DFT results

At the rev-vdW-DF2 level, WPBr (P-6m2) shows a cell volume V (6 atoms) of 110.5 Å³ and a volume per atom of 18.41 Å³.
According to PET-OMAD-S (machine-learned potential), Ba$_3$SrAu$_6$ (Amm2) has a cell volume V of 574.3 Å³ and a number of formula units Z of 2.